Computed values

formula	symmetry	functional	result
C14H14ClNO2S	No. 2	r2SCAN+rVV10	quadrupole coupling size (S) 5.99 MHz; highest NQR line (S) 3.03 MHz; field gradient Vzz (Cl) 35.0 ×10²¹ V/m²; field gradient's asymmetry (Cl) 0.15; quadrupole coupling size (Cl) 69.0 MHz; highest NQR line (Cl) 34.6 MHz
LaTaRu2	No. 123	r²SCAN	quadrupole coupling size (Ta) 232 MHz; highest NQR line (Ta) 49.7 MHz; field gradient Vzz (Ru) 3.64 ×10²¹ V/m²; field gradient's asymmetry (Ru) 0.00; quadrupole coupling size (Ru) 40.5 MHz; highest NQR line (Ru) 12.2 MHz
LaEuTe2	No. 166	r2SCAN+rVV10	quadrupole coupling size (Eu) 1.59 MHz; highest NQR line (Eu) 0.477 MHz
BaInPbH	P3m1	r2SCAN+rVV10	quadrupole coupling size (In) 92.2 MHz; highest NQR line (In) 15.4 MHz; field gradient Vzz (Pb) -23.6 ×10²¹ V/m²; field gradient's asymmetry (Pb) 0.00; field gradient Vzz (H) 0.31 ×10²¹ V/m²; field gradient's asymmetry (H) 0.00